Computed values

Within r²SCAN0, TlPbCl3 (Pnma) is found to have a calculated E_gap of 4.70 eV.

Within LDA, MgCd2Zn3Te6 (P3m1) is found to have a calculated E_gap of 0.85 eV.

LaO8S2Tl (No. 166) was studied in r2SCAN, where its calculated E_gap equals 5.00 eV.

MgO9V4 (No. 85) was studied in r²SCAN+U, where its calculated E_gap equals 2.29 eV.

Within r2SCAN, Al3C2N (No. 187) is found to have a calculated E_gap of 1.15 eV.

AsNiPd (No. 189) was studied in TM, where its calculated E_gap equals 0.00 eV.

Within r²SCAN+rVV10, CsCl2 (I4/mmm) is found to have a calculated E_gap of 2.55 eV.

Experiment gives Cu2SiTe4Zn (stannite, I-42m) a band gap of 1.47 eV (300 K, direct). Within HSE06, kesterite Cu2SiTe4Zn is found to have a calculated E_gap of 1.42 eV.

ScV2Ga4 (I4/mmm) was studied in HSE06, where its calculated E_gap equals 0.00 eV.

Ac5O12Ru2 (No. 12) was studied in r2SCAN, where its calculated E_gap equals 1.06 eV.

A thin (11-20)-oriented layer of Al2H2Sr (approx. thickness 14 Å, O instead of the outermost H) was studied in PBEsol, where its calculated E_gap equals 0.00 eV.

Within HSE06, S2Se3Sr6Te (No. 12) is found to have a calculated E_gap of 2.77 eV.

BiMgPd4 (No. 12) was studied in r2SCAN, where its calculated E_gap equals 0.00 eV.

LaS6SbSn (No. 149) was studied in PBEsol, where its calculated E_gap equals 0.72 eV.

Within B3PW91, O2TeY2 (No. 139) (+1.6% (110) biaxial strain, out-of-plane dimension fixed) is found to have a calculated E_gap of 2.12 eV.

Within HSE06, Cl4CsK2Rb (No. 10) is found to have a calculated E_gap of 6.20 eV.